Calculations on Co1 Ru1 Sn1 Ta1 (F-43m, cubic) with r²SCAN yield an average partial charge on tantalum by Bader partitioning of 1.18 e, an average partial charge on cobalt by Bader partitioning of -0.21 e, an average partial charge on ruthenium by Bader partitioning of -1.20 e and an average partial charge on tin by Bader partitioning of 0.22 e. With GAM, we obtain for Au4 Sc1 Sn1 (F-43m, cubic) a ΔE$_f$ of -0.15 eV atom⁻¹. Calculations on Ni7 P2 Sn1 (I4/mmm, tetragonal) with r²SCAN yield a ⟨V$_{Bader}$⟩(Ni) of 11.3 Å³, a ⟨V$_{Bader}$⟩(Sn) of 15.2 Å³ and a ⟨V$_{Bader}$⟩(P) of 13.1 Å³. With GGA-PBEsol, we obtain for Co4 Ga2 La1 Y2 (C2/m, monoclinic) (+2.25% strain applied along the [001] axis) an electronic density of states near the Fermi level (within about 0.2 eV) of 0.912 states/eV per atom, a near-E$_F$ spin polarization of -9.95 %, a maximum local spin moment of 0.451 Bohr magnetons, an energy relative to the unstrained structure of 1.970 meV per atom and an applied uniaxial stress (σ > 0 for tension) of 1.662 GPa. Calculations on Cs2KAs (P63/mmc) with r²SCAN+rVV10 (remark: without LO-TO splitting) yield a highest-frequency Γ mode without LO–TO splitting of 128 cm^-1. With HSE, we obtain for As2 Hf1 Mg1 (R-3m, rhombohedral) an electronic density of states near the Fermi level (within about 0.2 eV) of 0.116 states/eV per atom. With r²SCAN, we obtain for a random substitutional alloy of V$_{0.25}$La$_{0.75}$Pd$_3$ (Pm-3m, cubic) a ⟨d$_{NN}$(V–Pd)⟩ of 2.82 angstrom and a ⟨d$_{NN}$(La–Pd)⟩ of 2.95 angstrom. Calculations on Bi1 Ca1 Na1 (P-62m, hexagonal) with r²SCAN+rVV10 shifted to the HSE06 gap yield a theoretical energy difference ΔE (absorption onset minus band gap) of 0.29 eV, a photon energy at which the direct absorption coefficient reaches 10 μm⁻¹ of 1.94 eV, a direct optical absorption coefficient α at λ = 589 nm of 13 per μm and a theoretical maximum power conversion efficiency of a 0.5 μm thick solar cell from direct absorption of 19.8 %. Calculations on In1 Lu1 Mg1 Sc1 (F-43m, cubic) with PET-OMAD-S (machine-learned potential) yield a G$_{Hill}$ of 22.37 GPa, a Young's modulus E in the Hill approximation of 59.46 GPa, an elastic constant C$_{11}$ of 63.91 GPa, an elastic constant C$_{12}$ of 55.17 GPa, an elastic constant C$_{44}$ of 55.36 GPa and a Hill-averaged Poisson ratio of 0.329. Calculations on Cl1 La3 O8 Si2 (C2/c, monoclinic) (T = 300 K) with r²SCAN yield a third-order force as a percentage of the second-order force for classical thermal displacements of 14, a percent of heat-carrying phonon scattering due to four-phonon processes of 14 and a tunnelling contribution as a percentage of thermal conductivity of 27. With vdW-DF3-opt2, we obtain for Br2 F4 Rb2 Te1 (I4/mmm, tetragonal) a theoretical bandgap energy of 2.27 eV. With r²SCAN, we obtain for Rh3 Y4 Zn1 (Pmmm, orthorhombic) an interband imaginary permittivity ε″ at 0.5 eV of 65, an interband imaginary permittivity ε″ at 0.75 eV of 44, an interband imaginary permittivity ε″ at 1 eV of 35, an interband imaginary permittivity ε″ at 1.25 eV of 26, an interband imaginary permittivity ε″ at 1.5 eV of 19 and an interband imaginary permittivity ε″ at 2 eV of 10. With r²SCAN+rVV10, we obtain for 1L-WSeTe/1L-Mo$_{0.5}$W$_{0.5}$Te$_2$ an interface binding energy of 17.39 meV Å⁻², an interlayer distance of 3.916 angstrom and an interfacial dipole step ΔV of -0.05 eV. Calculations on Hf4 O4 Ti3 Zr1 (Cm, monoclinic) with MACE-MPA-0 (machine-learned potential) yield an aggregate shear-wave velocity V$_S$ of 2.639 km s⁻¹ and an elastic Debye temperature θ$_D$ of 362.4 K. With r²SCAN+rVV10, we obtain for MnTiO$_3$(01-12) with a trigonal GeO$_2$(10-10) overlayer a work of separation of 2.65 J m⁻², a shortest nearest-neighbor distance across the interface of 1.74 angstrom and an interface dipole barrier of 0.15 eV. With r²SCAN+rVV10, we obtain for Mn2Te2Se (R-3m) an abs. cross section per particle volume (small sphere in water, 400–700 nm) of 22 μm²/μm³ and an abs. cross section per particle volume (small sphere in water, 700–1350 nm) of 8.6 μm²/μm³.